Calculations on La2NS (space group R-3m) with r2SCAN meta-GGA yield a states at the Fermi level of 0.40 per eV per atom.
Calculations on Ti4CuAlC2 (space group P-6m2) with r2SCAN meta-GGA yield a states at the Fermi level of 0.52 per eV per atom.
Calculations on CaMg14Cu (space group Amm2) with r2SCAN meta-GGA yield a states at the Fermi level of 0.39 per eV per atom.
Calculations on SnBi (space group C2/m) with r²SCAN+rVV10 yield a states at the Fermi level of 0.47 per eV per atom.
Calculations on Ta4AlP (space group P4/mcc) with r2SCAN meta-GGA yield a states at the Fermi level of 0.46 per eV per atom.
Calculations on SrAu2Sb2 (space group P21/m) with r²SCAN+rVV10 yield a states at the Fermi level of 0.26 per eV per atom.
With r2SCAN meta-GGA, we obtain for Nb7W (space group I4/mmm) a states at the Fermi level of 1.21 per eV per atom.
Calculations on Ba2CaAg3Sb4 (space group P-4m2) with r²SCAN+rVV10 yield a states at the Fermi level of 0.12 per eV per atom.
Calculations on Sc2NiIrAl4 (space group Amm2) with r2SCAN meta-GGA yield a states at the Fermi level of 0.55 per eV per atom.
With r2SCAN meta-GGA, we obtain for Pd8As2S (space group C2/m) a states at the Fermi level of 0.50 per eV per atom.
Calculations on Nb2V3Mo3 (space group Immm) with r2SCAN meta-GGA yield a states at the Fermi level of 0.88 per eV per atom.
Calculations on ordered MgIn0.5Ga4.5 (space group P4/mmm) with r2SCAN meta-GGA yield a states at the Fermi level of 0.34 per eV per atom.
With r2SCAN meta-GGA, we obtain for TaNi14Zn (space group P4/mmm) a states at the Fermi level of 0.98 per eV per atom.
With r2SCAN meta-GGA, we obtain for La3Ge5 (space group Fdd2) a states at the Fermi level of 0.50 per eV per atom.
Calculations on BaPdAsO6 (space group P312) with r2SCAN meta-GGA yield a states at the Fermi level of 0.25 per eV per atom.
Calculations on Ta2VPt3 (space group Pmma) with r2SCAN meta-GGA yield a states at the Fermi level of 0.50 per eV per atom.
With r2SCAN meta-GGA, we obtain for IrCuAl2 (space group Cmme) a states at the Fermi level of 0.082 per eV per atom.
With r²SCAN+rVV10, we obtain for MoTe2 (space group P21/m) a states at the Fermi level of 0.21 per eV per atom.
Calculations on ordered BaMg0.5Zn1.5Ag2 (space group P-4m2) with r2SCAN meta-GGA yield a states at the Fermi level of 0.48 per eV per atom.
With r2SCAN meta-GGA, we obtain for La2NiPdGe4 (space group Amm2) a states at the Fermi level of 0.42 per eV per atom.
With r2SCAN meta-GGA, we obtain for Re7B3 (space group P63mc) a states at the Fermi level of 0.47 per eV per atom.
With r2SCAN meta-GGA, we obtain for CaCuIn2 (space group Cmcm) a states at the Fermi level of 0.28 per eV per atom.
Calculations on ZrPt2Au (space group I-4m2) with r2SCAN meta-GGA yield a states at the Fermi level of 0.27 per eV per atom.
With r²SCAN+rVV10, we obtain for Ba2La2Bi2P (space group I4/mmm) a states at the Fermi level of 0.64 per eV per atom.